compound, symmetry, case, functional, result, experiment
C16H12O5Zn, P2/c, -, HSE06 hybrid DFT, theoretical minimum direct band gap 2.75 eV; theoretical energy gap including spin-orbit interaction 2.66 eV, -
Al5CrSc, P4/mmm, -, r2SCAN meta-GGA, hyperbolic spectral bandwidth Δ(ħω) 0.20 eV; avg. Im ε_inter for λ from 800 to 2500 nm 32, -
Au2Hf, I4/mmm, -, RPBE, lattice parameter along the a axis 3.607 Å; length of lattice vector c 8.852 Å, a = 3.52 Å (MoSi2 type)
C11H9BrN2O2, P-1, -, HSE06 hybrid DFT, theoretical Eg 3.91 eV, -
HgPtTi, P4/nmm, -, r2SCAN meta-GGA, frequency of the lowest Γ-point optical mode (negative values denote imaginary frequencies) 42.34 cm-1, -
K2MnCl5, I4mm, -, r²SCAN+U+rVV10, energy above hull (E_hull) 47 meV atom⁻¹; theoretical density 2.31 g/cm³, -
tetragonal BiOBr, P4/nmm, at 300 K, r²SCAN+rVV10, median heat-carrier speed in the least thermally conductive direction 0.91 km/s; median relaxation time τ of the heat carriers in the most thermally resistive direction 10 ps, -
GaSr4As4, P42/nmc, -, r²SCAN+rVV10, L* (CIELAB colour) 58; color coordinate a* -2; b* coordinate in CIELAB colour space -4; colour coordinate C* (CIELAB) 5, -
TiZr4HfN6, Pm, "neutral Zr vacancy (site 4 of 4), calculated in a cell of 24 atoms", r²SCAN+SOC, N(E) within ~0.4 eV of EF 0.297 states/eV per atom, -
chalcopyrite SnZnAs2, -, -, HSE06 hybrid DFT, theoretical Eg 0.76 eV, "band gap 0.73 eV (chalcopyrite, at Γ)"
MoSc, P4/nmm, -, r2SCAN meta-GGA, avg. Im ε_inter for λ from 800 to 2500 nm 43, -
PdRb2F6, Fm-3m, -, r2SCAN meta-GGA, vib. free energy (50 K) 45 meV atom⁻¹; vib. free energy (100 K) 40 meV atom⁻¹; vib. free energy (200 K) 21 meV atom⁻¹; vib. free energy (298 K) -7 meV atom⁻¹; vib. free energy (600 K) -133 meV atom⁻¹; vib. free energy (1000 K) -357 meV atom⁻¹, -